## Ga<sub>3</sub>V<sub>4</sub> [No. 139]
DFT (r2SCAN) results
hull distance: 75 meV per atom
E<sub>coh</sub>: 4.11 eV atom⁻¹
density of states at the Fermi energy: 0.76 per eV per atom
γ<sub>band</sub>: 12.46 mJ/(mol K²)
density ρ: 6.77 g/cm^3

## CaPd7As2 [I4/mmm]
DFT (r2SCAN) results
hull distance: 62 meV per atom
E<sub>coh</sub>: 4.14 eV atom⁻¹
density of states at the Fermi energy: 0.39 per eV per atom
γ<sub>band</sub>: 9.2 mJ/(mol K²)
density ρ: 9.19 g/cm^3

## As<sub>4</sub>Sn<sub>3</sub> [No. 12]
r2SCAN+rVV10 results
hull distance: 70 meV per atom
E<sub>coh</sub>: 3.25 eV atom⁻¹
density of states at the Fermi energy: 0.31 per eV per atom
γ<sub>band</sub>: 5.18 mJ/(mol K²)
density ρ: 6.09 g/cm^3
spin-orbit-corrected formation energy per atom: -0.011 eV atom⁻¹

## KPRbS<sub>4</sub> [No. 11]
r2SCAN+rVV10 results
hull distance: 102 meV per atom
E<sub>coh</sub>: 3.40 eV atom⁻¹
density of states at the Fermi energy: 0.07 per eV per atom
γ<sub>band</sub>: 1.12 mJ/(mol K²)
density ρ: 2.21 g/cm^3

## Ti5Fe4Au [P4/mmm]
DFT (r2SCAN) results
hull distance: 30 meV per atom
E<sub>coh</sub>: 4.81 eV atom⁻¹
density of states at the Fermi energy: 0.67 per eV per atom
γ<sub>band</sub>: 15.9 mJ/(mol K²)
density ρ: 7.72 g/cm^3
spin-orbit-corrected formation energy per atom: -0.263 eV atom⁻¹

## Co<sub>3</sub>HfZr<sub>2</sub> [No. 164]
PBEsol+DMFT results
γ<sub>el</sub>: 23.580 mJ/(mol K²)

## HfRh<sub>4</sub>SiZn<sub>2</sub> [No. 123]
PBEsol+DMFT results
γ<sub>el</sub>: 3.896 mJ/(mol K²)

## ThCr2Si2-type Co<sub>2</sub>ScSi<sub>2</sub>
PBEsol+DMFT results
γ<sub>el</sub>: 7.805 mJ/(mol K²)